Computed values

formula  symmetry  functional  remark  result
IrRu<sub>3</sub>Te<sub>8</sub>  No. 148  r2SCAN meta-GGA  -  conventional cell volume (hexagonal axes, Z = 3) 802.8 Å³
TiHf<sub>3</sub>CN<sub>2</sub>  No. 107  SG4  -  conventional cell volume 177.9 Å³; number of formula units Z 2
gamma-Ni  -  B3LYP  -  conventional cell volume (4 atoms) 44.68 Å³; volume per atom 11.17 Å³
CdTi<sub>2</sub>Si  No. 47  r2SCAN meta-GGA  -  conventional cell volume 65.58 Å³; number of atoms in the cell 4
Sc4RhPt2Zn  R-3m  PET-MAD-S 1.6 (machine-learned potential)  -  conventional cell volume (hexagonal axes, Z = 3) 417.9 Å³; volume per atom 17.41 Å³
Ni<sub>2</sub>ZrY  No. 59  r2SCAN meta-GGA  -  conventional cell volume 146.2 Å³; number of atoms in the cell 8
CuAu<sub>4</sub>Si  No. 123  PET-OMat-S (machine-learned potential)  -  conventional cell volume 108.8 Å³; number of formula units Z 1; volume per atom 18.14 Å³
CuCo<sub>2</sub>SrO<sub>4</sub>  No. 123  r2SCAN meta-GGA  doubtful  conventional cell volume 107.2 Å³; number of atoms in the cell 8
Cr<sub>2</sub>Si  No. 59  r2SCAN meta-GGA  -  conventional cell volume (6 atoms) 73.98 Å³
Yb  No. 225  r2SCAN meta-GGA  -  conventional cell volume 156.6 Å³; number of atoms in the cell 4; volume per atom 39.15 Å³
Ag<sub>3</sub>YP  No. 99  PET-OMat-S (machine-learned potential)  -  conventional cell volume 101.0 Å³; number of formula units Z 1
BaGaGeH  P3m1  r2SCAN meta-GGA  -  conventional cell volume 85.12 Å³; number of formula units Z 1
FeNi  No. 166  PET-OMat-S (machine-learned potential)  -  conventional cell volume (hexagonal axes, 6 atoms) 67.29 Å³
Hf<sub>2</sub>LuN<sub>2</sub>  No. 164  r2SCAN meta-GGA  -  conventional cell volume 72.70 Å³; number of formula units Z 1
ZnCuHf<sub>4</sub>  No. 124  GGA-PBEsol  -  conventional cell volume 219.9 Å³; number of atoms in the cell 12
BiLa<sub>3</sub>Se<sub>6</sub>  No. 58  r2SCAN+rVV10  -  conventional cell volume (40 atoms) 1120 Å³; volume per atom 28.01 Å³
HfGeO<sub>4</sub>  No. 12  GGA-PBEsol  -  conventional cell volume 306.8 Å³; number of atoms in the cell 24; volume per atom 12.78 Å³
La<sub>3</sub>P<sub>2</sub>S  No. 71  WC  -  conventional cell volume 315.3 Å³; number of atoms in the cell 12
YAl3O6  C2/m  r2SCAN meta-GGA  -  conventional cell volume (20 atoms) 218.8 Å³
CoNi4Cu5  P-6m2  EAM (force field)  -  conventional cell volume 115.2 Å³; number of formula units Z 1
InMgLiSe<sub>3</sub>  No. 8  r2SCAN+rVV10  -  conventional cell volume (Z = 2) 311.2 Å³
MnPb4S2Te3  I4mm  PET-OMat-S (machine-learned potential)  -  conventional cell volume 610.3 Å³; number of atoms in the cell 20; volume per atom 30.52 Å³
Sn2PbO4  P42/mbc  r2SCAN meta-GGA  -  conventional cell volume (28 atoms) 502.2 Å³
KCuCdTe2  Pnma  r2SCAN meta-GGA  -  conventional cell volume 576.8 Å³; number of formula units Z 4